First-principles data

compound & space group & functional & ΔE$_{coh}$ (DMC − DFT) [eV per atom] \\
\hline
Sc$_{2}$OSe$_{2}$ & Pnma, #62 & diffusion Monte Carlo on cohesion (with LDA's fixed nodes, against r2SCAN) & -0.12 \\
SiAsTe$_{3}$ & R$\bar{3}$, #148 & diffusion Monte Carlo on cohesion (with LDA's fixed nodes, against r2SCAN+rVV10) & -0.17 \\
Si$_{2}$ON$_{2}$ & Cmc2$_{1}$, #36 & diffusion Monte Carlo on cohesion (with LDA's fixed nodes, against r2SCAN) & 0.08 \\